DFT results

| Formula | Symmetry | System | Functional | Remark | Result |
|---|---|---|---|---|---|
| K₄Ta₃BiO₁₂ | #229 | neutral vacant O site (next to 2 Ta), relative to the pure elements, supercell of 40 atoms | HSE | doubtful: it includes the strain energy of another functional's geometry | defect formation energy 3.9 eV |
| Ba₄TiTa₃O₁₂ | #123 | - | r²SCAN | - | bulk modulus 178 GPa |
| Ta5Fe3 | P63/mcm | - | r²SCAN | - | field gradient Vzz (Fe) 1.86 ×10²¹ V/m²; field gradient's asymmetry (Fe) 0.38 |
| ordered Sc₂Hf₀.₅Ti₀.₅Co₃ | #139 | - | r²SCAN | doubtful | lowest optical phonon at the zone centre (negative if imaginary) 94.05 cm⁻¹ |
| YCrSeO₆ | #163 | (0001) facet, a half-occupied layer of CrSe termination above 3 O, from the bulk band edges | r²SCAN+U | - | surface electron affinity 2.9 eV |
| ordered W₀.₅Mo₀.₅O₃ | #38 | W-site P | r²SCAN, against HSE06's band edges | - | defect's donor level, below the conduction-band bottom 1.39 eV; defect's acceptor level, above the valence-band top 1.33 eV; defect's deepest level, from the nearer band edge 1.33 eV |
| Ag₂MgSnS₄ | #111 | - | r²SCAN+rVV10 | - | volume 24 Å³ per atom |
| Ba3CaSb2O9 | C2/c | - | r²SCAN | - | density 5.98 g/cm³ |
| CdIBr₂ | #2 | - | r²SCAN+rVV10 | - | hole density of states mass 3.4 m_e; effective density of valence states at 300 K 1.6e+20 per cm³; distance to the next valence band 0.37 eV |
| Na4Ga3Ge3O12Br | P-43n | - | HSE | - | calculated band gap 5.0 eV |
| C₁₅H₁₀F₆S₂ | #2 | - | HSE | - | calculated band gap 3.7 eV |
| Y₄SiSb₂ | #122 | - | r²SCAN+rVV10 | - | mean Bader charge (Y) 1.53 e; mean Bader charge (Si) -2.26 e; mean Bader charge (Sb) -1.93 e |
| ordered Rb₀.₅K₁.₅NpSe₃ | #12 | - | r²SCAN+rVV10 shifted to the HSE06 gap | - | refractive index at long wavelengths 2.27; electronic permittivity 5.17; refractive index at 589 nm 2.60; birefringence at long wavelengths 0.244; birefringence at 589 nm 0.494; onset of direct absorption at 1 per μm 1.88 eV |
| LiNpSeS | #160 | - | r²SCAN | - | electrons per atom (filled shells, Np 6d) 2.0; electrons per atom (filled shells, Np 5f) 4.2; band centre from the valence band top (filled shells, Np 5f) -0.77 eV; electrons per atom (filled shells, Se 4p) 4.7; band centre from the valence band top (filled shells, Se 4p) -3.07 eV; electrons per atom (filled shells, S 3p) 4.7 |
| zirconium diselenide | #166 | n-type conduction | HSE06 with spin–orbit coupling | - | Seebeck coefficient at 900 K (doping 1e+18 per cm³) -234 μV/K; Seebeck coefficient at 900 K (doping 1e+19 per cm³) -455 μV/K; Seebeck coefficient at 900 K (doping 1e+20 per cm³) -281 μV/K; Seebeck coefficient at 900 K (doping 1e+21 per cm³) -117 μV/K |
| Cu₂SbBr₆ | #12 | - | r²SCAN+rVV10 | - | volume 29 Å³ per atom |
| MnSn₂SbTe₅ | #36 | - | HSE | - | calculated band gap 0.1 eV |
| HfGeTe | P4/nmm | - | r²SCAN+rVV10 | - | rms displacement at 298 K (Hf, c) 0.065 Å; rms displacement at 298 K (Hf, perpendicular to c) 0.066 Å; rms displacement at 298 K (Ge, c) 0.070 Å; rms displacement at 298 K (Ge, perpendicular to c) 0.076 Å; rms displacement at 298 K (Te, c) 0.071 Å; rms displacement at 298 K (Te, perpendicular to c) 0.067 Å |
| pseudolyonsite (copper(II) orthovanadate) | - | (010) facet, O (out of CuO) termination above Cu (out of CuO), O, V, CuO₄, V, O and CuO | r²SCAN | - | empty surface states below conduction bottom 0.56 eV; tensile surface stress averaged over directions 1.1 N/m |
| Hf₆N₆TeS₂ | #162 | - | mBEEF | - | energy of formation -1.8 eV per atom |
| LaPd4Cu2 | I4/mmm | - | r²SCAN | - | nearest neighbours (Cu–Cu) 2.62 Å; nearest neighbours (Pd–Pd) 2.70 Å; nearest neighbours (La–Pd) 2.80 Å |
| Au2CuIn | I-4m2 | - | r²SCAN | - | electrons per atom (filled shells, Au 5d) 9.7; band centre from the Fermi level (filled shells, Au 5d) -5.01 eV; electrons per atom (filled shells, Cu 3d) 9.8; band centre from the Fermi level (filled shells, Cu 3d) -2.66 eV; electrons per atom (filled shells, In 5s) 1.3; band centre from the Fermi level (filled shells, In 5s) -6.34 eV |
| Zr₂Ta₂Rh | #139 | - | GGA-PBEsol | - | elastic constant C33 237.9 GPa; elastic constant C44 62.77 GPa; Poisson's ratio (Hill average) 0.349; longitudinal speed of sound in a polycrystal 4.526 km/s; transverse speed of sound in a polycrystal 2.181 km/s; elastic Debye temperature 277.5 K |
| LiBaSbCl₆ | #149 | - | r²SCAN+rVV10 | - | energy above hull 68 meV/atom; cohesive energy 3.52 eV/atom; density 3.07 g/cm³; formation energy with spin-orbit coupling -1.898 eV/atom |
| CaBiO₃ | #14 | - | r²SCAN | - | electron density of states mass 0.85 m_e; effective density of conduction states at 300 K 2e+19 per cm³; distance to the next conduction band 0.00 eV; hole mass 1.3 m_e; hole density of states mass 4.0 m_e; effective density of valence states at 300 K 2e+20 per cm³ |
| HfSnS₂Te₂ | #164 | neutral interstitial H, relative to the pure elements, supercell of 24 atoms | MACE-MPA-0 (machine-learned potential) | doubtful: it includes the strain energy of another functional's geometry | defect formation energy 0.3 eV |
| ordered La₃Ga₀.₇₅Al₀.₂₅ | #123 | - | GGA-PBEsol | - | elastic constant C33 65.20 GPa; elastic constant C44 29.39 GPa; Poisson's ratio (Hill average) 0.285; longitudinal speed of sound in a polycrystal 3.299 km/s; transverse speed of sound in a polycrystal 1.810 km/s; elastic Debye temperature 196.7 K |
| SrFe₂Sb₂ | #164 | - | HSE12s | doubtful: it relaxed to a cell whose proportions differ from the given one's by over 8% | lowest optical phonon at the zone centre (negative if imaginary) -192.2 cm⁻¹ |
| Pm-3m RbCaF3(100) on Cmce Ba2PdF6(100) | - | - | r²SCAN+rVV10 | - | work of separation 1.13 J/m²; shortest distance across 2.17 Å; interface dipole -2.19 eV |
| Li₈N₂Te | #109 | N interstitial | r²SCAN with HSE06 band edges | - | unpaired electrons (charge +2) 1; unpaired electrons (charge +1) 2; unpaired electrons (charge 0) 1; unpaired electrons (charge -1) 0.00; unpaired electrons (charge -2) 1; unpaired electrons (charge -3) 0.00 |
| CaMnTe2 | P-4m2 | - | r²SCAN+DMFT at 600 K with no U on the anions, paramagnetic, at long wavelengths | - | long-wave refractive index by DMFT 2.21 |
| Cu₃MgFe₂O₈ | #166 | - | r²SCAN+U | - | site moments (Cu) -0.84 μB; site moments (Fe) 3.71 μB |